Computed values

crystal; functional; average QTAIM atomic volume of Mg [Å³]; average QTAIM atomic volume of H [Å³]; average QTAIM atomic volume of C [Å³]; average QTAIM atomic volume of O [Å³]
dashkovaite (C₂H₆MgO₆); r2SCAN+rVV10; 4.6; 3.1; 6.1; 16.9